r²SCAN run on Ba2PdScO6 (Fm-3m) finished: barium 5d density of states at the Fermi energy per eV per barium atom = 0.078, palladium 4d density of states at the Fermi energy per eV per palladium atom = 1.13, scandium 3d density of states at the Fermi energy per eV per scandium atom = 0.028, oxygen 2p density of states at the Fermi energy per eV per oxygen atom = 0.62
r²SCAN run on V5CrGe2 (P-4m2) finished: vanadium 3d density of states at the Fermi energy per eV per vanadium atom = 1.18, chromium 3d density of states at the Fermi energy per eV per chromium atom = 1.10, germanium 4s density of states at the Fermi energy per eV per germanium atom = 0.010, germanium 4p density of states at the Fermi energy per eV per germanium atom = 0.12
r²SCAN run on CaLa3Sn2 (Ibam) finished: calcium 3d density of states at the Fermi energy per eV per calcium atom = 0.20, lanthanum 5d density of states at the Fermi energy per eV per lanthanum atom = 0.46, lanthanum 4f density of states at the Fermi energy per eV per lanthanum atom = 0.062, tin 5s density of states at the Fermi energy per eV per tin atom = 0.009, tin 5p density of states at the Fermi energy per eV per tin atom = 0.16
r²SCAN run on NiInNbSe₃ (P2₁/m) finished: nickel 3d density of states at the Fermi energy per eV per nickel atom = 0.20, indium 5s density of states at the Fermi energy per eV per indium atom = 0.012, indium 5p density of states at the Fermi energy per eV per indium atom = 0.058, niobium 4d density of states at the Fermi energy per eV per niobium atom = 0.28, selenium 4p density of states at the Fermi energy per eV per selenium atom = 0.058
r²SCAN run on Ta₅Mo (P2/m) finished: tantalum 5d density of states at the Fermi energy per eV per tantalum atom = 0.91, molybdenum 4d density of states at the Fermi energy per eV per molybdenum atom = 0.53
r²SCAN run on FePt₂Cu (R-3m) finished: iron 3d density of states at the Fermi energy per eV per iron atom = 0.70, platinum 5d density of states at the Fermi energy per eV per platinum atom = 0.49, copper 3d density of states at the Fermi energy per eV per copper atom = 0.10
r²SCAN run on BaMg₉Ag₂ (I4₁/amd) finished: barium 5d density of states at the Fermi energy per eV per barium atom = 1.30, silver 4d density of states at the Fermi energy per eV per silver atom = 0.026
r²SCAN run on Ni2Rh2Ir5 (C2/m) finished: nickel 3d density of states at the Fermi energy per eV per nickel atom = 1.03, rhodium 4d density of states at the Fermi energy per eV per rhodium atom = 0.99, iridium 5d density of states at the Fermi energy per eV per iridium atom = 0.99
r²SCAN run on Cu₃AuSn (P2₁3) finished: copper 3d density of states at the Fermi energy per eV per copper atom = 0.095, gold 5d density of states at the Fermi energy per eV per gold atom = 0.13, tin 5s density of states at the Fermi energy per eV per tin atom = 0.15, tin 5p density of states at the Fermi energy per eV per tin atom = 0.40
r²SCAN run on La3Pt6Zn2 (Im-3m) finished: lanthanum 5d density of states at the Fermi energy per eV per lanthanum atom = 0.72, lanthanum 4f density of states at the Fermi energy per eV per lanthanum atom = 0.063, platinum 5d density of states at the Fermi energy per eV per platinum atom = 0.18, zinc 3d density of states at the Fermi energy per eV per zinc atom = 0.009
r²SCAN run on Mn₄P₃ (C2/m) finished: manganese 3d density of states at the Fermi energy per eV per manganese atom = 0.54, phosphorus 3p density of states at the Fermi energy per eV per phosphorus atom = 0.17
r²SCAN run on Y₇Pd₂S₂ (Imm2) finished: yttrium 4d density of states at the Fermi energy per eV per yttrium atom = 0.96, palladium 4d density of states at the Fermi energy per eV per palladium atom = 0.15, sulfur 3p density of states at the Fermi energy per eV per sulfur atom = 0.051
r2SCAN+rVV10 run on YIn₂GeTe₄ (P2/m) finished: tellurium 5p density of states at the Fermi energy per eV per tellurium atom = 0.28
r²SCAN run on Li₃Pt₂As (I4₁/amd) finished: platinum 5d density of states at the Fermi energy per eV per platinum atom = 0.16, arsenic 4s density of states at the Fermi energy per eV per arsenic atom = 0.020, arsenic 4p density of states at the Fermi energy per eV per arsenic atom = 0.53
r²SCAN run on AuCu3-type YTl3 (Pm-3m) finished: yttrium 4d density of states at the Fermi energy per eV per yttrium atom = 0.72, thallium 6s density of states at the Fermi energy per eV per thallium atom = 0.074, thallium 6p density of states at the Fermi energy per eV per thallium atom = 0.31
r2SCAN+U run on Rb₃Mo₁₀O₃₀ (C2/m) finished: molybdenum 4d density of states at the Fermi energy per eV per molybdenum atom = 0.036, oxygen 2p density of states at the Fermi energy per eV per oxygen atom = 0.007